DFT results

V2GeO [R3m] was studied in PBEsol+DMFT, where its Sommerfeld coefficient equals 12.928 mJ/(mol K²).
TiRhCoGa [F-43m] was studied in PBEsol+DMFT, where its Sommerfeld coefficient equals 15.820 mJ/(mol K²).
Within PBEsol+DMFT, Ni4BiSn2Sb [I4/mmm] is found to have a Sommerfeld coefficient of 13.352 mJ/(mol K²).
Within PBEsol+DMFT, Ti5Nb4Al [P4/mmm] is found to have a Sommerfeld coefficient of 51.95 mJ/(mol K²).
Ti2Fe2RhNiAl2 [P-4m2] was studied in PBEsol+DMFT, where its Sommerfeld coefficient equals 13.056 mJ/(mol K²).
Within PBEsol+DMFT, Co3GaAlIn2 [C2/m] is found to have a Sommerfeld coefficient of 23.772 mJ/(mol K²).
The (010) facet of manganese tetraboride (MnB4) [Pnnm] (8.0 Å slab) was studied in PBEsol+DMFT, where its Sommerfeld coefficient equals 5.540 mJ/(mol K²).
CoPt4Ni4 [I4/mmm] was studied in PBEsol+DMFT, where its Sommerfeld coefficient equals 131.04 mJ/(mol K²).
CrAl4 [I4/m] was studied in PBEsol+DMFT, where its Sommerfeld coefficient equals 13.330 mJ/(mol K²).
Within PBEsol+DMFT, NiSnGe [F-43m] is found to have a Sommerfeld coefficient of 3.009 mJ/(mol K²).
Within PBEsol+DMFT, Ti2Co3Mg2 [R3m] is found to have a Sommerfeld coefficient of 43.771 mJ/(mol K²).
Within PBEsol+DMFT, Hf2Co2Zn [Immm] is found to have a Sommerfeld coefficient of 11.125 mJ/(mol K²).